First-principles data

K<sub>3</sub>CdPu<sub>2</sub>O<sub>9</sub> in Cm, No. 8
functional: r²SCAN+U
magnetisation: 0.051 T

Sr<sub>2</sub>ZnSbAs in Cmc2<sub>1</sub>, No. 36
functional: r²SCAN+rVV10
electrons per atom (filled shells, Zn 3d): 10
band centre from the valence band top (filled shells, Zn 3d): -7.49 eV
electrons per atom (filled shells, Sb 5s): 1.8
band centre from the valence band top (filled shells, Sb 5s): -9.22 eV
electrons per atom (filled shells, Sb 5p): 4.8
band centre from the valence band top (filled shells, Sb 5p): -2.09 eV